SnSi2 in P3m1; LDA; conventional cell volume: 143.9 Å³; number of formula units Z: 2
Zn4Mn3Fe4O16 in Cm; r2SCAN+U; conventional cell volume: 574.6 Å³; number of formula units Z: 2
Ti3Te4 in C2/m; r2SCAN+rVV10; conventional cell volume (Z = 2): 344.7 Å³
MgTa2Sn in P4/mmm; optB86b-vdW; conventional cell volume: 75.30 Å³; number of formula units Z: 1
AgAuB2O4 in C2; r2SCAN+D3(BJ); conventional cell volume: 200.1 Å³; number of formula units Z: 2; volume per atom: 12.51 Å³
Cu2In2SnSb in P-4m2; RPBE; conventional cell volume: 143.3 Å³; number of formula units Z: 1
Li3Sc(BO3)2 in C2; PBEsol; conventional cell volume: 226.3 Å³; number of formula units Z: 2; volume per atom: 9.430 Å³
Rh2FeSn in I4/mmm; RPBE; conventional cell volume (Z = 2): 124.8 Å³
L10 TiGa in P4/mmm; HSE06; conventional cell volume (2 atoms): 30.96 Å³
RbGeBrI2 in Cm; PBEsol; conventional cell volume (Z = 2): 388.8 Å³
Co in Fm-3m; LAK; conventional cell volume: 46.26 Å³; number of atoms in the cell: 4
Pb2Cd3S4Se in Imm2; PBEsol; conventional cell volume (20 atoms): 580.7 Å³
NaCdSb in P63/mmc; HSE06; conventional cell volume (6 atoms): 173.0 Å³
TiCo in Pnma; MEAM (force field) (remark: doubtful: it relaxed to a cell whose proportions differ from the given one's by over 8%); conventional cell volume (Z = 4): 102.5 Å³; volume per atom: 12.82 Å³
Ba2UNbO6 in C2/m; r2SCAN+U; conventional cell volume (Z = 2): 312.8 Å³; volume per atom: 15.64 Å³
Sc4Mg5In in C2/m; r²SCAN; conventional cell volume: 454.4 Å³; number of atoms in the cell: 20